First-principles data

MACE-MPA-0 (machine-learned potential) gives VWSe4 in Cmmm a unit-cell volume of 260.4 Å³ and a number of atoms in the cell of 12.
DFT (r2SCAN) gives MgTe (magnesium telluride) in #216 a volume of the conventional unit cell (8 atoms) of 270.3 Å³.
DFT (r2SCAN) gives ferruccite (NaBF4) in Cmcm (remark: doubtful) a volume of the conventional unit cell (24 atoms) of 274.0 Å³.
hybrid DFT (HSE06) gives TiCoCuZn intermetallic in #216 a unit-cell volume (16 atoms) of 213.0 Å³ and a volume per atom of 13.32 Å³.
PET-MAD-S 1.6 (machine-learned potential) gives NbPt₂ intermetallic in #71 a volume of the conventional unit cell (Z = 2) of 95.54 Å³ and a volume per atom of 15.92 Å³.
Stillinger-Weber (force field) predicts that Cd₃ZnTeSe₃ in #38 has a unit cell volume of 446.2 Å³ and a number of formula units Z of 2.
PET-OMat-S (machine-learned potential) predicts that Ti₇MnGe₄ (titanium manganese germanide) in #12 has a volume of the conventional unit cell of 376.0 Å³ and a number of atoms in the cell of 24.
DFT (PBEsol) predicts that cubic perovskite CsSnF₃ has a cell volume V of 104.5 Å³, a number of formula units Z of 1 and a volume per atom of 20.90 Å³.
DFT (r2SCAN) gives CaLu₂O₄ (calcium lutetium oxide) in #63 a unit-cell volume of 373.0 Å³ and a number of atoms in the cell of 28.
DFT (r2SCAN) predicts that LaLuAl₂O₆ (lanthanum lutetium aluminum oxide) in #121 has a unit cell volume (Z = 2) of 208.0 Å³.
DFT (PBEsol) gives MgCuO2 in P21/m a unit cell volume of 158.2 Å³ and a number of formula units Z of 4.
DFT (PBEsol) predicts that Pb2ZrNbO6 in P4/mmm has a conventional cell volume (Z = 1) of 137.7 Å³.